- LuSeO3F (P21/m): hybrid DFT (HSE06) formation energy -2.5 eV per atom